{"formula": "PdInF5", "sg": "P21/c", "xc": "r²SCAN", "magnetic moment [μB/formula unit]": 0.00}
{"formula": "IrMgMnO6", "sg": "P-31c", "xc": "r²SCAN+U", "magnetic moment [μB/formula unit]": 0.00}
{"formula": "Li2Nb8Pt2Rh7", "sg": "I4/mmm", "xc": "r²SCAN+rVV10", "magnetic moment [μB/formula unit]": 0.00}
{"formula": "AlB2CoO6", "sg": "R-3", "xc": "r²SCAN+U", "magnetic moment [μB/formula unit]": 0.00}
{"formula": "N3ScZn3", "sg": "R-3", "xc": "r²SCAN", "magnetic moment [μB/formula unit]": 0.00}
{"formula": "Ba2KOPSrTe", "sg": "Imm2", "xc": "r²SCAN+rVV10", "magnetic moment [μB/formula unit]": 0.00}
{"formula": "ClIn3S", "sg": "R3c", "xc": "r²SCAN+rVV10", "magnetic moment [μB/formula unit]": 0.00}
{"formula": "BEuO5P", "sg": "P3_121", "xc": "r²SCAN", "remark": "the magnetic order is undecided", "magnetic moment [μB/formula unit]": 7.00}